Calculated properties

According to r2SCAN+rVV10, potassium nickel ruthenium oxide (K2NiRuO6) in Fm-3m, #225 has a unit cell volume (Z = 4) of 462.8 Å³. At the r2SCAN+U level, K2CuSi4O10 in P2_1/m, #11 shows a unit cell volume of 961.5 Å³ and a number of formula units Z of 4. According to BEEF-vdW, the Mg-Zr-Zn compound MgZrZn in P4/nmm, #129 has a cell volume of 119.9 Å³, a number of atoms in the cell of 6 and a volume per atom of 19.99 Å³. At the r2SCAN+rVV10 level, C12H34Gd2N2O26P4 in P-1, #2 shows a unit cell volume (Z = 1) of 736.8 Å³ and a volume per atom of 9.210 Å³.